Calculated properties

* Li7P5 [R3m]: LAK magnetic moment 0.00 μB/formula unit
* rhombohedral CrWO3 [R-3c]: PBEsol+SOC (remark: another spin order may be lower) magnetic moment per formula unit 4.24 μB
* hexagonal La3Pt2Sn3 [P-62m]: r2SCAN meta-GGA total spin moment 0.00 μB/formula unit
* hexagonal SrPd3Cu2 [P6/mmm]: r2SCAN meta-GGA total spin moment 0.00 μB per formula unit
* tetragonal Ni2SiP2 [P4_2/nmc]: DFT (PBE) net magnetic moment 0.00 μB/formula unit
* Fe2VSe3 [P21/m]: r²SCAN+rVV10 net moment 0.00 μB/formula unit
* tetragonal Sr2CrWO6 [I4/m]: HISS (remark: other calculations of this phase find no net moment) total magnetic moment per formula unit 2.0 Bohr magnetons
* cubic CoCu [Pm-3m]: r²SCAN+rVV10 (remark: another spin order may be lower) net magnetic moment 1.77 μB per formula unit